Simulation summary

r2SCAN predicts that BaMnRuAs$_{2}$ (space group I-4m2) has an absorption cross section per unit volume of a small sphere in water from 400 to 700 nm of 17 μm²/μm³ and an absorption cross section per unit volume of a small sphere in water from 700 to 1350 nm of 7.2 μm²/μm³.
PBEsol predicts that Sc2AlGaW2O12 (space group P-3) has a mean atomic volume of 10.6 Å^3/atom.
r2SCAN with HSE06 band edges gives Ge vacancy in MgGeTeO6 (space group P-31c) (in equilibrium with the phases into which the crystal would decompose) a charge-state +1 formation energy (E$_{F}$ at the VB maximum) of 5.56 eV, a charge-state 0 formation energy (E$_{F}$ at the VB maximum) of 7.33 eV, a charge-state -2 formation energy (E$_{F}$ at the VB maximum) of 12.45 eV, a charge-state -3 formation energy (E$_{F}$ at the VB maximum) of 15.35 eV and a charge-state -4 formation energy (E$_{F}$ at the VB maximum) of 19.38 eV.
r2SCAN gives Cd$_{2}$OSe (space group I-42d) a u$_{rms}$ of Cd along c at 298 K of 0.127 angstrom, an rms thermal displacement of Cd atoms normal to the c axis at 298 K of 0.127 angstrom, a u$_{rms}$ of O along c at 298 K of 0.105 angstrom, an rms thermal displacement of O atoms normal to the c axis at 298 K of 0.107 angstrom, a u$_{rms}$ of Se along c at 298 K of 0.129 angstrom and an rms thermal displacement of Se atoms normal to the c axis at 298 K of 0.116 angstrom.